KCuThS₃ (Cmcm) was studied in r²SCAN, where its bulk over shear modulus equals 2.03, its longitudinal sound speed equals 3.50 km/s, its transverse sound speed equals 1.91 km/s, its mean sound speed equals 2.13 km/s, its Debye temperature equals 217 K and its minimum lattice thermal conductivity equals 0.48 W/(m K).
Within r2SCAN+rVV10, Rb2Cu2ZrTe4 (C222) is found to have a bulk over shear modulus of 1.68, a longitudinal sound speed of 3.05 km/s, a transverse sound speed of 1.76 km/s, a mean sound speed of 1.95 km/s, a Debye temperature of 185 K and a minimum lattice thermal conductivity of 0.37 W/(m K).